First-principles data

| Compound | Symmetry | Method | Upper-to-lower edge frequency ratio of the lowest phonon band gap (r2SCAN, 1 if no gap) | Zero-point energy (r2SCAN) [meV atom⁻¹] | r²SCAN-calculated S_vib at 298 K [J/(mol K)] | lab value |
|---|---|---|---|---|---|---|
| Ca2SnO4 (calcium orthostannate) | P-62m, No. 189 | r2SCAN, harmonic | 1.04 | 60.4 | 140.0 | Ca2SnO4 (Pbam): standard entropy 128.3 J/(mol K) (298 K) |
| Hf1 S5 Y2 | C2/m, No. 12 | r2SCAN, harmonic | 1 | 37.3 | 241.6 | - |
| SrMg2Bi2 | P-3m1 | r2SCAN, harmonic | 1.32 | 23.9 | 207.5 | - |
| Hf3 Si1 | Pm-3n, No. 223 | r2SCAN, harmonic | 1 | 23.8 | 162.0 | - |
| P1 Ta1 Zr1 | Pnma, No. 62 | r2SCAN, harmonic | 1.36 | 40.6 | 81.6 | - |
| Ti7Rh | Im-3m | r2SCAN, harmonic | 1 | 30.2 | 271.2 | - |
| CaSnAs | P4/nmm | r2SCAN+rVV10, harmonic | 1.06 | 24.8 | 118.5 | - |
| Ca3BN3 | P4/mmm | r2SCAN, harmonic | 1.02 | 74.3 | 135.1 | - |